orthorhombic Pd₅BaP₂ (Immm, no. 71)
functional: r²SCAN
energy above hull: 21 meV/atom
cohesive energy: 4.37 eV/atom
states at Fermi level: 0.63 per eV per atom
unenhanced Sommerfeld coefficient: 12.00 mJ/(mol K²)
density: 8.48 g/cm³

Ca4CuIn3 (P4/mmm)
functional: r²SCAN
energy above hull: 62 meV/atom
cohesive energy: 2.85 eV/atom
states at Fermi level: 0.51 per eV per atom
unenhanced Sommerfeld coefficient: 9.68 mJ/(mol K²)
density: 4.41 g/cm³

orthorhombic Ag₅Pd (Cmmm, no. 65)
functional: PBEsol+DMFT
electronic heat capacity coefficient γ: 3.834 mJ/(mol K²)

tetragonal Ni₄Co₄N (I4/mmm, no. 139), superlattice period 1 + 1
functional: PBEsol+DMFT
electronic heat capacity coefficient γ: 146.70 mJ/(mol K²)